{"compound": "hexagonal intermetallic KBaHg6", "space_group": "No. 187", "method": "r2SCAN", "ΔE_hull [meV atom⁻¹]": 17, "crystal binding energy relative to isolated atoms [eV/atom]": 1.08, "density of states at the Fermi level [per eV per atom]": 0.51, "bare electronic specific heat coefficient γ [mJ/(mol K²)]": 9.68, "theoretical density [g/cm3]": 9.54, "formation energy with SOC [eV/atom]": -0.378}
{"compound": "orthorhombic intermetallic Mn2Pd5Zn", "space_group": "No. 55", "method": "r2SCAN", "ΔE_hull [meV atom⁻¹]": 0.0, "crystal binding energy relative to isolated atoms [eV/atom]": 4.06, "density of states at the Fermi level [per eV per atom]": 0.24, "bare electronic specific heat coefficient γ [mJ/(mol K²)]": 4.48, "theoretical density [g/cm3]": 10.05}